DFT results

ordered CaS0.5Te0.5 (space group R-3m) was studied in DFT-r2SCAN, where its entropy at 298.15 K equals 68.26 J/(mol K).

B4YZr (space group P6/mmm) was studied in PET-OMAD-S (machine-learned potential), where its entropy at 298.15 K equals 82.68 J/(mol K).

Within DFT-PBEsol, AlRhRuTi (space group P4mm) is found to have an entropy at 298.15 K of 102.20 J/(mol K).

IrPt (space group R-3m) was studied in DFT-r2SCAN, where its entropy at 298.15 K equals 78.52 J/(mol K).